[DFT (PBE)] cubic strontium zirconium oxide (space group #221): unit cell volume = 72.29 Å³, number of atoms in the cell = 5
[LAK] Mg3ZnO4 (space group #123): unit cell volume = 76.03 Å³, number of formula units Z = 1
[r2SCAN+D3(BJ)] matlockite-type SrFCl (space group #129): unit cell volume (6 atoms) = 117.0 Å³
[DFT (r2SCAN)] Ga4AlBN4Bi2 (space group #8): unit cell volume = 398.9 Å³, number of atoms in the cell = 24
[DFT (r2SCAN)] V2Hg2C (space group #164): unit cell volume (Z = 1) = 74.75 Å³
[RPBE] K2Te (space group Fm-3m): unit cell volume = 595.1 Å³, number of atoms in the cell = 12, volume per atom = 49.59 Å³
[BEEF-vdW] CrRu (space group Pm-3m): unit cell volume = 26.77 Å³, number of atoms in the cell = 2
[DFT (PBEsol)] K2LiInCl6 (space group P-3m1): unit cell volume (10 atoms) = 261.1 Å³
[MS2] wurtzite beryllia (space group #186): unit cell volume (Z = 2) = 27.30 Å³
[DFT (r2SCAN)] Ir3Si (space group #140): unit cell volume (16 atoms) = 219.4 Å³
[DFT (r2SCAN)] PbGe4SiN8 (space group #160): unit cell volume (hexagonal axes) = 440.9 Å³, number of atoms in the cell = 42, volume per atom = 10.50 Å³
[r2SCAN+rVV10] AgMn2InTe4 (space group I-42m): unit cell volume = 512.3 Å³, number of atoms in the cell = 16